- Sr2La2Ag2Se5S (C2/m): PBEsol+D3(BJ) (remark: doubtful: it includes the strain energy of another functional's geometry) energy of mixing from SrLaAgSe3 and SrLaAgS3 in the C2/m structure 6.689 meV/atom